First-principles data

[r2SCAN] ScHfN2 (space group No. 194): reflectance dip wavelength = 420 nm, dip reflectivity R_dip = 16 %
[r2SCAN] Sr3Mg7Ga4 (space group No. 12): reflectance dip wavelength = 570 nm, dip reflectivity R_dip = 57 %
[r2SCAN] Mg2IrIn (space group No. 194): reflectance dip wavelength = 700 nm, dip reflectivity R_dip = 49 %
[r2SCAN] V5As (space group No. 65): reflectance dip wavelength = 580 nm, dip reflectivity R_dip = 53 %
[r2SCAN] Ni4Ge3Te (space group No. 25): reflectance dip wavelength = 420 nm, dip reflectivity R_dip = 40 %
[r2SCAN] CaIn5O8 (space group No. 216): reflectance dip wavelength = 560 nm, dip reflectivity R_dip = 3 %
[r2SCAN] La3PtCu2In3 (space group No. 189): reflectance dip wavelength = 740 nm, dip reflectivity R_dip = 52 %
[r2SCAN+rVV10] Ba3Ge2Sb2 (space group No. 71): reflectance dip wavelength = 590 nm, dip reflectivity R_dip = 32 %
[r2SCAN] Sr3Zn3In2 (space group No. 63): reflectance dip wavelength = 420 nm, dip reflectivity R_dip = 47 %
[r2SCAN] Nb4CoP (space group No. 124): reflectance dip wavelength = 400 nm, dip reflectivity R_dip = 53 %
[r2SCAN] Ba4Pd3Ag (space group No. 25): reflectance dip wavelength = 420 nm, dip reflectivity R_dip = 41 %
[r2SCAN] TiRh2Zn (space group P4/mmm): reflectance dip wavelength = 480 nm, dip reflectivity R_dip = 48 %